First-principles data

monoclinic InZnAgSe3 [No. 8] was studied in HSE06+D3, where its HSE06 bulk modulus equals 60 GPa, its HSE06 shear modulus G equals 18 GPa, its Young's modulus E from the HSE06 hybrid functional equals 49 GPa, its average sound velocity equals 1.981 km/s and its lowest shear modulus over all planes and directions equals 9.3 GPa. Within HSE06+D3, hafnium nickel stannide half-Heusler is found to have a HSE06 bulk modulus of 152 GPa, a HSE06 shear modulus G of 97 GPa, a Young's modulus E from the HSE06 hybrid functional of 239 GPa, a ratio of bulk modulus K to shear modulus μ of 1.57 and a lowest shear modulus over all planes and directions of 90.6 GPa. In the lab, it shows a shear modulus of 65.9 GPa (half-Heusler, isotropic polycrystal, printed as c44, RUS) and a Young's modulus of 161.1 GPa (half-Heusler, polycrystal, hot-pressed, RUS).